Calculated properties

## monoclinic Na₂NiSiO₄ (space group P2/m, no. 10), (111) face
r2SCAN results
surface ionization energy: 3.63 eV

## hexagonal barium platinum oxide (BaPtO₃) (space group P6₃mc, no. 186), at 300 K
r2SCAN results
median free path ℓ of the phonons that carry heat: 22 nm
median velocity of the phonons responsible for heat conduction: 4.4 km/s
median lifetime of heat-carrying phonons: 5.3 ps

## tetragonal copper iron indium telluride (Cu₂FeInTe₄) (space group I4̄, no. 82)
r2SCAN+rVV10 results
cell volume per atom: 27.9 Å³ per atom

## monoclinic thallium mercury chloride (TlHg₃Cl₇) (space group C2/m, no. 12)
r2SCAN+rVV10 results
avg. Bader charge (Tl): 0.78 e
avg. Bader charge (Hg): 0.91 e
avg. Bader charge (Cl): -0.50 e

## trigonal Cd₅MgS₄Te₂ (space group P3m1, no. 156)
HISS results
cell volume per atom: 27.6 Å³ per atom

## Bi_Si at the NiSi(100)/Si(111) interface, 1.3×10¹⁴ per cm²
r2SCAN results
remark: an idealized interface; this method failed its lab check
ΦBn: 0.29 eV
p-type SBH: 0.48 eV

## zircon-type CeVO₄, at 300 K
r2SCAN+U results
κ_lat (a axis): 6.9 W/(m K)
κL,b: 6.9 W/(m K)
lattice thermal conductivity along the c axis: 9.8 W/(m K)

## anti-K2NiF4-type Ba₄Bi₂O, mobile electrons
HSE06 + spin-orbit coupling results
maximum power factor per unit relaxation time (PF/τ) at 300 K: 2.2 ×10¹⁰ W/(m K² s)
maximum power factor per unit relaxation time (PF/τ) at 600 K: 6.9 ×10¹⁰ W/(m K² s)

## monoclinic BiSb₃Se₆ (space group P2₁/m, no. 11)
r2SCAN+rVV10 results
theoretical direct band gap: 0.82 eV
bandgap calculated with spin–orbit coupling (SOC): 0.33 eV

## amorphous Ti₂Y₂O₇/4H-SiC stack
r2SCAN with hybrid band edges results
remark: a learned potential made the glass
ΔEv (4H-SiC relative to Ti₂Y₂O₇): 2.38 eV

## orthorhombic gold rhodium tin selenide (AuRhSnSe₃) (space group Cmcm, no. 63)
r2SCAN results
number of electrons in occupied 5p states per Sn atom: 2.1
number of electrons in occupied 4p states per Se atom: 4.4
DOS-weighted average of E − EF over occupied Se 4p states: -3.58 eV

## VCr3Rh12 (space group P4/mmm)
r2SCAN results
stiffness coefficient c11: 380 GPa
stiffness coefficient c12: 171 GPa
stiffness coefficient c13: 170 GPa
stiffness coefficient c33: 380 GPa
stiffness coefficient c44: 186 GPa
stiffness coefficient c66: 190 GPa

## InAl2P2As, (100) film, about 8 Å thick (on the ordered crystal's own axes), with Sb for the outermost As
sX-LDA results
ionization energy: 5.25 eV

## monoclinic sodium manganese bromide (Na₃MnBr₆) (space group C2/c, no. 15)
r2SCAN+U+rVV10 results
cell volume per atom: 28.3 Å³ per atom

## amorphous Si₂₄.₇B₁₂.₂O₅₄.₃N₈.₈
r2SCAN+rVV10 results
remark: a learned potential made the glass
longitudinal sound velocity vl: 5.98 km/s
shear wave speed: 3.52 km/s

## tetragonal titanium aluminum carbide (Ti₈AlC₄) (space group I4/m, no. 87)
r2SCAN results
cell volume per atom: 13.4 Å³ per atom